DFT results

We ran GGA-PBEsol on Sn8Si7C in R3m and found that its unit cell volume (hexagonal axes, 48 atoms) is 1225 Å³ and its volume per atom is 25.53 Å³.

We ran GGA-PBEsol on In4AsP3S8Se8 in C2 and found that its cell volume V is 1241 Å³ and its number of atoms in the cell is 48.

When Tl2NpI2Br4 in C2/m is calculated with r2SCAN+rVV10, the unit-cell volume is 658.8 Å³, the number of formula units Z is 2 and the volume per atom is 36.60 Å³.

When Ba4TiSnO8 in C2/m is calculated with DFT-LDA, the unit cell volume is 430.0 Å³ and the number of formula units Z is 2.

When Sn5Se7 in C2/m is calculated with GGA-PBEsol, the unit cell volume (Z = 2) is 623.5 Å³.

We ran r²SCAN on WSi2 in P6/mmm and found that its cell volume V (3 atoms) is 41.13 Å³.

We ran PET-OMat-S (machine-learned potential) on cubic CsSnBr3 in Pm-3m and found that its cell volume V (5 atoms) is 205.6 Å³.

When fcc Ni is calculated with r²SCAN, the unit cell volume is 42.10 Å³ and the number of atoms in the cell is 4.

When AgSeO3 in P-1 is calculated with rev-vdW-DF2, the volume of the unit cell is 161.5 Å³ and the number of formula units Z is 2.

When Sb3S4 in P63/m is calculated with HSE, the cell volume V is 347.3 Å³, the number of formula units Z is 2 and the volume per atom is 24.81 Å³.

We ran r²SCAN on BaOs2Si2 in I4/mmm and found that its unit cell volume (10 atoms) is 205.0 Å³.

When MgZr15Si16 in Cm is calculated with r²SCAN, the conventional cell volume is 1131 Å³ and the number of atoms in the cell is 64.